Simulation summary

Meep, on r²SCAN gives TiV<sub>6</sub>Cr (Pm-3) a wire-grid extinction ratio at 193 nm of 11.8 dB and a wire-grid transmittance at 193 nm of 29 %. Meep, on r²SCAN+U with the gap of HSE06 gives MgMo<sub>2</sub>O<sub>4</sub> (Fd-3m) a wire-grid extinction ratio at 193 nm of 34.4 dB and a wire-grid transmittance at 193 nm of 19 %. Meep, on r²SCAN predicts that HoAgGa (C2/m) has a wire-grid extinction ratio at 193 nm of 15.3 dB and a wire-grid transmittance at 193 nm of 28 %. Meep, on r²SCAN+rVV10 with the gap of HSE06 predicts that Sn<sub>5</sub>Se<sub>4</sub> (P2<sub>1</sub>/c) has a wire-grid extinction ratio at 193 nm of 13.7 dB and a wire-grid transmittance at 193 nm of 29 %. Meep, on r²SCAN predicts that FePdSi (P-62m) has a wire-grid extinction ratio at 193 nm of 23.6 dB and a wire-grid transmittance at 193 nm of 28 %.